DFT results

[r²SCAN] cubic Fe5Nb [F-43m, cubic]: imaginary dielectric function ε_2 (interband only) at 0.5 eV = 36, imaginary dielectric function ε_2 (interband only) at 0.75 eV = 48, imaginary dielectric function ε_2 (interband only) at 1 eV = 49, imaginary dielectric function ε_2 (interband only) at 1.25 eV = 35, imaginary dielectric function ε_2 (interband only) at 1.5 eV = 37, imaginary dielectric function ε_2 (interband only) at 2 eV = 32
[r²SCAN] orthorhombic AlBaNi2 [Pmmn, orthorhombic]: imaginary dielectric function ε_2 (interband only) at 3 eV = 9.0, imaginary dielectric function ε_2 (interband only) at 5 eV = 4.4
[r²SCAN] tetragonal uranium oxysulphide (UOS) [P4/nmm, tetragonal]: imaginary dielectric function ε_2 (interband only) at 0.5 eV = 5.4, imaginary dielectric function ε_2 (interband only) at 0.75 eV = 5.2, imaginary dielectric function ε_2 (interband only) at 1 eV = 3.9, imaginary dielectric function ε_2 (interband only) at 1.25 eV = 2.5, imaginary dielectric function ε_2 (interband only) at 1.5 eV = 3.2, imaginary dielectric function ε_2 (interband only) at 2 eV = 3.5
[r²SCAN] tetragonal ordered LaRh2Ga1.5Al0.5 [P-4m2, tetragonal]: imaginary dielectric function ε_2 (interband only) at 3 eV = 13, imaginary dielectric function ε_2 (interband only) at 5 eV = 5.5